Computed values

| Crystal | Space group | Case | Theory | Remark | Result |
|---|---|---|---|---|---|
| PbNi6Mn2Te3O18 | P63/m | - | r2SCAN+U | - | number of 6s electrons per lead atom in filled states 1.9; barycentre of the filled part of the Pb 6s band referenced to the valence band edge Ev -6.08 eV; number of 6p electrons per lead atom in filled states 0.8; barycentre of the filled part of the Pb 6p band referenced to the valence band edge Ev -3.75 eV; number of 3d electrons per nickel atom in filled states 8.2; barycentre of the filled part of the Ni 3d band referenced to the valence band edge Ev -2.76 eV |
| CaMg₃Zn | P2₁/m | - | r²SCAN | - | density of states at the Fermi level 0.46 per eV per atom |
| Cs₂NaHoCl₆ | Fm3̄m | - | HSE06 | 4f levels left out | calculated Eg (direct) 6.66 eV |
| Gd₂SCl₄ | C2/c | - | r²SCAN | without LO-TO splitting | maximum zone-center phonon frequency (no LO-TO splitting) 305 1/cm |
| ordered Hg₀.₄Cd₀.₄Zn₀.₂Te | I4̄m2 | - | AMSET without the carriers' screening of phonons (r2SCAN's bands fitted to HSE06's, with spin-orbit coupling) | - | ratio of POP to total scattering rate for holes in the pristine crystal at T = 900 K 92 %; AMSET peak σS² along the most favorable axis divided by σS² along the least favorable axis at equal p-type doping and 900 K 4.7; p-type PF_max (AMSET, best axis, 900 K) 15.0 μW/(cm K²); σ (p = 10¹⁹ cm⁻³, 900 K, AMSET) 21 S/cm; μp from AMSET at 900 K and 10¹⁹ holes/cm³ 13 cm2/V·s |
| Sr₂TaNO₃ | Immm | (001) plane strained biaxially by +3%, remaining dimensions unchanged | RS-DDH | - | calculated minimum direct energy gap 1.922 eV |
| Ca3RhGa3 | C2/m | - | r²SCAN | - | calculated density 4.39 g/cm3; energy relative to the most stable decomposition products 24 meV atom⁻¹; cohesive energy of the solid 3.50 eV atom⁻¹; DOS at the Fermi level 0.60 per eV per atom |
| CuSb₃(PO₄)₆ | R3 | - | r²SCAN | - | volume per atom 12.8 Å3/atom |
| K₂YBiTe₄ | P2/m | - | r2SCAN+rVV10 | - | heat of formation -1.19 eV atom⁻¹ |
| Sr2Zn3(PO4)2(TeO3)2 | P21/c | electrons | HSE06 with spin–orbit coupling | - | thermoelectric power at 300 K and a carrier density of 1e+18 cm⁻³ -548 μV K⁻¹; thermoelectric power at 300 K and a carrier density of 1e+19 cm⁻³ -351 μV K⁻¹; thermoelectric power at 300 K and a carrier density of 1e+20 cm⁻³ -162 μV K⁻¹; thermoelectric power at 300 K and a carrier density of 1e+21 cm⁻³ -47 μV K⁻¹ |
| La₃Rh₂NiSn₃ | P6̄2m | - | MACE-MPA-0 (machine-learned potential) | - | Voigt–Reuss–Hill shear modulus 37.92 GPa; polycrystalline Young's modulus (Hill) 99.06 GPa; elastic modulus C11 131.4 GPa; elastic modulus C12 58.83 GPa; elastic modulus C13 65.21 GPa; elastic modulus C33 125.1 GPa |
| Cu8SF6 | R-3 | - | PET-MAD-S 1.6 (machine-learned potential) | - | lowest Γ-point phonon frequency excluding acoustic modes (imaginary reported as negative) 56.05 1/cm |
| IrAsTe | P2₁/c | - | r2SCAN with spin–orbit coupling | - | SOC-induced valence-band spin splitting 0.00 meV; valence-band spin-splitting strength αv 0.00 eV Å; conduction-band spin splitting 0.00 meV; k-linear conduction-band spin-splitting coefficient 0.00 eV Å |
| MnSO4·5H2O | P-1 | - | r2SCAN+U+rVV10 | - | number of 3d electrons per manganese atom in filled states 5.2; barycentre of the filled part of the Mn 3d band referenced to the valence band edge Ev -2.09 eV; number of 1s electrons per hydrogen atom in filled states 0.4; barycentre of the filled part of the H 1s band referenced to the valence band edge Ev -8.35 eV; number of 3p electrons per sulfur atom in filled states 1.2; barycentre of the filled part of the S 3p band referenced to the valence band edge Ev -7.56 eV |
| fairfieldite (Ca₂Mn(PO₄)₂·2H₂O) | - | - | r2SCAN+U and HSE06 | - | max. polar LO freq. 3295 1/cm |
| CuMoO4-III | P-1 | +1% biaxial strain in the (001) plane | AM05 | - | magnetic moment per atom 0.00 Bohr magnetons per atom |
| Mg0.25Zn0.75O/Cd0.0625Zn0.9375O on ZnO(0001) | - | - | HSE06 with spin–orbit coupling | this method failed a lab check: barrier for holes | ΔEv (Mg₀.₂₅Zn₀.₇₅O relative to Cd₀.₀₆₂₅Zn₀.₉₃₇₅O) -0.249 eV |
| YMg30VO32 | P4/mmm | - | HSE06 | - | calculated band gap Eg 0.00 eV |
| GaSe₁₋ₓSₓ (x = 0.104) | P6₃/mmc | chemically disordered alloy | r2SCAN+rVV10 | - | average Ga–Se nearest-neighbor distance 2.45 Å; average Ga–S nearest-neighbor distance 2.35 Å |
| Na₂LiInBr₄ | Cmcm | - | r2SCAN+rVV10 | - | density of states effective mass for electrons 2.3 m_e; effective density of states in the conduction band at 300 K 8.7e+19 cm⁻³; energy distance from the lowest conduction band to the next 0.00 eV; valence-band hole effective mass 3.2 m_e; hole DOS effective mass 7.1 m_e; valence band effective density of states Nv at 300 K 4.7e+20 cm⁻³ |
| L10 PdZn | - | - | r²SCAN | - | square root of the per-axis mean-square displacement (MSD) of Pd at 0 K 0.037 Å; square root of the per-axis mean-square displacement (MSD) of Zn at 0 K 0.043 Å |
| cubic Y₃Al₅O₁₂(110)/cubic CdSe(110) | - | - | r2SCAN+rVV10 | - | d_min (film–substrate) 2.15 Å |
| MgTaAg₆ | P4/mmm | in the unit cell of MgTaPd₆ | PBEsol+SOC | - | D(E) averaged from about 0.2 eV below to about 0.2 eV above EF 0.618 states/eV per atom |
| Ti2Ta2C3 | C2/m | - | r²SCAN | metallic, and in good metals electrons carry most of the heat | B/G ratio 1.57; speed of sound (longitudinal) 6.66 km/s; shear wave velocity 3.91 km/s; mean sound velocity vm 4.33 km/s; characteristic Debye temperature Θ 562 K; amorphous limit of the lattice thermal conductivity 1.5 W/(m K) |